According to HSE06, Au2 Ti1 [I4/mmm] has a mean density of states in a window of roughly ±0.2 eV centred on E_F of 0.314 states/eV per atom, a spin polarization near the Fermi level of 32.54 % and a largest single-site spin moment (m_max) of 0.667 Bohr magnetons.